{"compound": "BaIr4Bi12", "space_group": "Im-3", "method": "r2SCAN+rVV10", "energy above hull [meV/atom]": 0.0, "cohesive energy [eV/atom]": 3.91, "states at Fermi level [per eV per atom]": 0.41, "unenhanced Sommerfeld coefficient [mJ/(mol K²)]": 16.5, "density [g/cm³]": 12.09, "formation energy with spin-orbit coupling [eV/atom]": -0.130}
{"compound": "Sc3PdPtIn3", "space_group": "P-6", "method": "r2SCAN", "energy above hull [meV/atom]": 0.0, "cohesive energy [eV/atom]": 4.50, "states at Fermi level [per eV per atom]": 0.54, "unenhanced Sommerfeld coefficient [mJ/(mol K²)]": 10.16, "density [g/cm³]": 7.99, "formation energy with spin-orbit coupling [eV/atom]": -0.864}
{"compound": "V₂Ni₆Ir", "space_group": "C2/m", "method": "r2SCAN", "energy above hull [meV/atom]": 35, "cohesive energy [eV/atom]": 5.14, "states at Fermi level [per eV per atom]": 0.97, "unenhanced Sommerfeld coefficient [mJ/(mol K²)]": 20.61, "density [g/cm³]": 10.54, "formation energy with spin-orbit coupling [eV/atom]": -0.215}
{"compound": "YMgPd₂In₄", "space_group": "Amm2", "method": "r2SCAN", "energy above hull [meV/atom]": 29, "cohesive energy [eV/atom]": 3.55, "states at Fermi level [per eV per atom]": 0.36, "unenhanced Sommerfeld coefficient [mJ/(mol K²)]": 6.80, "density [g/cm³]": 7.60}
{"compound": "Ca₂Ir₄ZnSi₃", "space_group": "P4̄m2", "method": "r2SCAN", "energy above hull [meV/atom]": 24, "cohesive energy [eV/atom]": 5.69, "states at Fermi level [per eV per atom]": 0.31, "unenhanced Sommerfeld coefficient [mJ/(mol K²)]": 7.2, "density [g/cm³]": 9.83, "formation energy with spin-orbit coupling [eV/atom]": -0.861}
{"compound": "Sr₂YPd₄Ge₃", "space_group": "P4̄m2", "method": "r2SCAN", "energy above hull [meV/atom]": 72, "cohesive energy [eV/atom]": 4.36, "states at Fermi level [per eV per atom]": 0.44, "unenhanced Sommerfeld coefficient [mJ/(mol K²)]": 10.4, "density [g/cm³]": 7.13}
{"compound": "Sr₈Ca", "space_group": "I4/mmm", "method": "r2SCAN", "energy above hull [meV/atom]": 10, "cohesive energy [eV/atom]": 1.82, "states at Fermi level [per eV per atom]": 0.74, "unenhanced Sommerfeld coefficient [mJ/(mol K²)]": 15.66, "density [g/cm³]": 2.47}
{"compound": "Ti₅Nb", "space_group": "Cmmm", "method": "r2SCAN", "energy above hull [meV/atom]": 70, "cohesive energy [eV/atom]": 4.91, "states at Fermi level [per eV per atom]": 1.25, "unenhanced Sommerfeld coefficient [mJ/(mol K²)]": 17.70, "density [g/cm³]": 5.19}
{"compound": "Ir₂PtGe₄", "space_group": "C2/m", "method": "r2SCAN", "energy above hull [meV/atom]": 56, "cohesive energy [eV/atom]": 5.38, "states at Fermi level [per eV per atom]": 0.26, "unenhanced Sommerfeld coefficient [mJ/(mol K²)]": 4.27, "density [g/cm³]": 11.54, "formation energy with spin-orbit coupling [eV/atom]": -0.302}
{"compound": "UAuSn", "space_group": "P6₃/mmc", "method": "r2SCAN", "energy above hull [meV/atom]": 0.0, "cohesive energy [eV/atom]": 4.47, "states at Fermi level [per eV per atom]": 0.34, "unenhanced Sommerfeld coefficient [mJ/(mol K²)]": 2.43, "density [g/cm³]": 12.46, "formation energy with spin-orbit coupling [eV/atom]": -0.409}
{"compound": "La4ZnAl3", "space_group": "P4/mmm", "method": "r2SCAN", "energy above hull [meV/atom]": 66, "cohesive energy [eV/atom]": 3.86, "states at Fermi level [per eV per atom]": 0.70, "unenhanced Sommerfeld coefficient [mJ/(mol K²)]": 13.20, "density [g/cm³]": 5.31}
{"compound": "Cs₂AgCrS₄", "space_group": "Fddd", "method": "r2SCAN+rVV10", "energy above hull [meV/atom]": 70, "cohesive energy [eV/atom]": 3.51, "states at Fermi level [per eV per atom]": 0.54, "unenhanced Sommerfeld coefficient [mJ/(mol K²)]": 10.16, "density [g/cm³]": 3.92}